La4Cu4O4SeS3 [P4mm] by r²SCAN → elastic constant (C11) 158 GPa, elastic constant (C12) 67.6 GPa, elastic constant (C13) 60.5 GPa, elastic constant (C33) 111 GPa, elastic constant (C44) 37.4 GPa, elastic constant (C66) 64.2 GPa
rubidium germanium tribromide [Pna2_1] by r2SCAN+rVV10 and r2SCAN → elastic constant (C11) 19.1 GPa, elastic constant (C12) 12.9 GPa, elastic constant (C13) 6.3 GPa, elastic constant (C22) 18.1 GPa, elastic constant (C23) 8.6 GPa, elastic constant (C33) 30.3 GPa
InSbSe3 [Pnma] by r2SCAN+rVV10 → elastic constant (C11) 45.7 GPa, elastic constant (C12) 28.0 GPa, elastic constant (C13) 23.0 GPa, elastic constant (C22) 75.3 GPa, elastic constant (C23) 17.1 GPa, elastic constant (C33) 32.4 GPa
La2MgAlN [P4/mmm] by r²SCAN → elastic constant (C11) 146 GPa, elastic constant (C12) 27.4 GPa, elastic constant (C13) 49.9 GPa, elastic constant (C33) 96.4 GPa, elastic constant (C44) 61.1 GPa, elastic constant (C66) 35.2 GPa
Tb2Au2In [P4/mbm] by r²SCAN → elastic constant (C11) 126 GPa, elastic constant (C12) 75.4 GPa, elastic constant (C13) 74.2 GPa, elastic constant (C33) 114 GPa, elastic constant (C44) 44.2 GPa, elastic constant (C66) 38.9 GPa
C4H8CuO6 [P-1] by r2SCAN+rVV10 → elastic constant (C45) -0.7 GPa, elastic constant (C46) 0.5 GPa, elastic constant (C56) 1.1 GPa
cubic lutetium digermanate by r²SCAN → elastic constant (C11) 421 GPa, elastic constant (C12) 128 GPa, elastic constant (C44) 121 GPa
CuZnO(AsO4) [Pnnm] by r²SCAN → elastic constant (C11) 105 GPa, elastic constant (C12) 46.0 GPa, elastic constant (C13) 53.3 GPa, elastic constant (C22) 101 GPa, elastic constant (C23) 52.6 GPa, elastic constant (C33) 185 GPa
LiPuO2(AsO4) [P-1] by r²SCAN → elastic constant (C11) 72.1 GPa, elastic constant (C12) 34.0 GPa, elastic constant (C13) 50.8 GPa, elastic constant (C22) 67.4 GPa, elastic constant (C23) 51.1 GPa, elastic constant (C33) 113 GPa
C4H8Br2O2Zn [P2_1/c] by r2SCAN+rVV10 → elastic constant (C11) 20.8 GPa, elastic constant (C12) 6.8 GPa, elastic constant (C13) 11.3 GPa, elastic constant (C22) 20.2 GPa, elastic constant (C23) 14.3 GPa, elastic constant (C33) 20.6 GPa
CaAgGa2 [Cmcm] by r²SCAN → elastic constant (C44) 44.4 GPa, elastic constant (C55) 50.1 GPa, elastic constant (C66) 29.5 GPa
Zr6Ga3C2N [C2/m] by r²SCAN → elastic constant (C46) 40.1 GPa
Cu2InAlSe3S [P1] by r²SCAN → elastic constant (C45) 0.3 GPa, elastic constant (C46) 0.1 GPa, elastic constant (C56) -0.6 GPa
V6MnGe [Pm-3] by r²SCAN → elastic constant (C11) 319 GPa, elastic constant (C12) 89.8 GPa, elastic constant (C44) 94.1 GPa
Sr6Co4O13 [C2/m] by r2SCAN+U → elastic constant (C46) -16.0 GPa
Mg3IrIn [P2_1/m] by r²SCAN → elastic constant (C44) 37.5 GPa, elastic constant (C55) 18.8 GPa, elastic constant (C66) 38.7 GPa, elastic constant (C15) -9.8 GPa, elastic constant (C25) 7.1 GPa, elastic constant (C35) 0.8 GPa